Q: What does DFT (r2SCAN) give for YMnAl4 (space group Pmma)?
A: The unscreened plasma frequency is 2.84 eV, the vF,rms is 4.17 ×10⁵ m/s, the resistivity–mean free path product (ρλ) is 29.0 ×10⁻¹⁶ Ω m², the lowest free-carrier plasma energy is 2.69 eV, the Drude plasma energy (maximum over directions) is 2.97 eV and the ρ0λ along the best axis is 26.8 ×10⁻¹⁶ Ω m².

Q: What does v2-sregTM give for Co2Ni3Cu2 (space group #8)?
A: The density of states N(E) averaged over approximately EF ± 0.4 eV is 0.966 states/eV per atom, the spin polarisation in the vicinity of the Fermi level is -64.72 % and the largest local magnetic moment (spin contribution) is 1.769 Bohr magnetons.

Q: What does PBEsol + SOC give for LaPtAgAl2 (space group P4/nmm)?
A: The ħω_p,a is 4.6 eV and the ħω_p,c is 2.3 eV.

Task: estimate the DFT (r2SCAN) result for YAg2Zn (space group #63).
Answer: reflectance at 450 nm 55 %, reflectance at 550 nm 69 %, reflectance at 633 nm 73 % and reflectance at 650 nm 74 %

Q: What does r2SCAN+U give for RbFe3(SeO4)2(OH)6 (space group R-3m) (remark: without LO-TO splitting)?
A: The highest optical phonon frequency at Γ is 3605 cm-1.

Q: What does DFT (r2SCAN) give for beta-HgB4O7 (evaluated at temperature T = 300 K)?
A: The phonon thermal conductivity is 7.2 W/(m K), the lattice contribution to thermal conductivity in the isotopically pure limit is 7.4 W/(m K), the lattice thermal conductivity at a grain size of 100 nm is 5.9 W/(m K), the lattice thermal diffusivity αL is 2.7 mm²/s, the CV per unit volume is 2.61 MJ/(m³ K) and the heat-capacity-weighted mean anharmonic linewidth relative to frequency (%) is 1.2.

Task: estimate the DFT (r2SCAN) result for Ta2V3Cu (space group #194).
Answer: electronic density of states at the Fermi level N(EF) 0.81 per eV per atom

Task: estimate the r2SCAN+rVV10 result for a rhombohedral germanium telluride (11-20)/boron carbide (010) junction.
Answer: d_min (film–substrate) 2.02 angstrom